Calculated properties

When La2AsP (space group P4/mmm) is calculated with r2SCAN+rVV10, the ΔEf is -1.82 eV/atom.
We ran PET-OMAD-S (machine-learned potential) on CsRbCd2Sb2 (space group P4mm) and found that its ΔEf is -0.40 eV/atom.
We ran LDA on Cs2CaZn2S4 (space group C2/m) and found that its ΔEf is -1.56 eV/atom.
We ran WC on AlCo2Ni (space group P4/mmm) (remark: doubtful: it includes the strain energy of another functional's geometry) and found that its ΔEf is -0.26 eV/atom.